We ran r²SCAN+U on CoPO₄ (cobalt(III) phosphate) (Pna2₁) and found that its electron m* (∥ a) is 7.2 mₑ and its electron effective mass along the c axis is 12 mₑ.
When the HfZr₃CN₃ (110) surface (P4mm) (slab thickness = 9.1 Å) is calculated with r²SCAN+SOC (remark: doubtful: it includes the strain energy of another functional's geometry), the surface energy σ is 1.58 J/m^2.
We ran r2SCAN meta-GGA on the silver palladium tin fluoride AgPdSn₂F₁₁ (C2/m) (remark: has imaginary modes) and found that its most imaginary phonon frequency is -38 cm-1, its maximum phonon frequency is 642 cm-1 and its highest zone-centre LO frequency is 642 cm-1.
We ran r2SCAN meta-GGA on Ga4SnO7 (Pmn21) and found that its electron occupation of the 4s subshell per gallium atom is 0.5, its Ga 4s-band center vs. VBM (occupied states) is -6.22 eV, its electron occupation of the 4p subshell per gallium atom is 0.8, its Ga 4p-band center vs. VBM (occupied states) is -3.90 eV, its electron occupation of the 5s subshell per tin atom is 1.6 and its Sn 5s-band center vs. VBM (occupied states) is -3.43 eV.
We ran r2SCAN meta-GGA on Cu₈Ge₂Si (Immm) and found that its NN Cu–Si separation is 2.36 Å, its NN Cu–Ge separation is 2.45 Å and its nearest-neighbour spacing d(Cu–Cu) is 2.54 Å.
We ran r2SCAN meta-GGA on TiRhAs (Pnma) and found that its rms atomic displacement of titanium per Cartesian direction at 0 K is 0.043 Å, its rms atomic displacement of rhodium per Cartesian direction at 0 K is 0.035 Å and its rms atomic displacement of arsenic per Cartesian direction at 0 K is 0.036 Å.
We ran r2SCAN meta-GGA on zircon-type yttrium arsenate and found that its average phonon frequency of the Y atoms is 193 cm-1, its average phonon frequency of the As atoms is 340 cm-1 and its average phonon frequency of the O atoms is 460 cm-1.
When intermetallic ZrCuAl₂ (P4/mmm) is calculated with PET-MAD-S 1.6 (machine-learned potential), the formation enthalpy is -0.45 eV per atom.
We ran r²SCAN+rVV10 on Nb3TeBr3Cl4 (P3m1) and found that its NN Nb–Cl separation is 2.43 Å, its NN Nb–Br separation is 2.66 Å and its NN Nb–Te separation is 2.69 Å.
When CuTi₃Sn₂(PO₄)₆ (P1) is calculated with r²SCAN+U, the electron occupation of the 5p subshell per tin atom is 0.9, the Sn 5p-band center vs. VBM (occupied states) is -3.07 eV, the electron occupation of the 3p subshell per phosphorus atom is 1.0, the P 3p-band center vs. VBM (occupied states) is -5.57 eV, the electron occupation of the 2p subshell per oxygen atom is 5.0 and the O 2p-band center vs. VBM (occupied states) is -3.34 eV.
We ran r2SCAN meta-GGA on CrB-type ZrAl (Cmcm) and found that its square root of the mean-square Fermi velocity is 0.51 ×10⁶ m/s, its Allen–Dynes logarithmically averaged phonon energy is 17 meV, its Allen–Dynes root-mean-square phonon frequency ω2 is 21 meV, its λ⟨ω²⟩ is 190 meV², its phonon energy at which the cumulative electron-phonon coupling λ(ω) reaches half its total is 16 meV and its highest phonon energy ħω_max is 49 meV.
When La2Ag3Ga (Imm2) is calculated with r2SCAN meta-GGA, the unscreened Drude plasma energy is 3.20 eV, the minimum unscreened plasma energy over polarizations is 2.60 eV, the lowest plasmon energy is 10.41 eV, the plasmonic figure of merit −ε′/ε″ at 633 nm is 0.38, the solar absorptance αs (opaque) is 39 % and the luminous transmittance T_lum for a 10 nm thin film is 34 %.
When the calcium hafnium nitride CaHf₄N₆ (Cmcm) is calculated with r2SCAN meta-GGA, the elastic constant C11 is 472 GPa, the elastic constant C12 is 84.0 GPa, the elastic constant C13 is 96.2 GPa, the elastic constant C22 is 419 GPa, the elastic constant C23 is 130 GPa and the elastic constant C33 is 284 GPa.
When Sc4Fe3CuSn4 (Pm) is calculated with r2SCAN meta-GGA, the mass per unit volume is 6.36 g cm⁻³, the formation energy with respect to competing phases is 124 meV per atom, the cohesive energy of the solid is 4.30 eV per atom and the density of states at the Fermi energy is 0.42 per eV per atom.
When the scandium nickel gallium silicide Sc₂Ni₄GaSi₃ (P-4m2) is calculated with r2SCAN meta-GGA, the real part of the dielectric constant at a wavelength of 633 nm is -1.1 and the optical dielectric constant (imaginary part, 633 nm) is 11.
We ran r²SCAN with HSE06 band edges on H in an interstitial position in yttrium hafnium oxide Y₄Hf₃O₁₂ (P-1) (at the defect's most favorable μ limit) and found that its formation energy E_f of the defect with charge +1 for a Fermi level at the top of the valence band is -1.94 eV and its formation energy E_f of the defect with charge -1 for a Fermi level at the top of the valence band is 5.06 eV.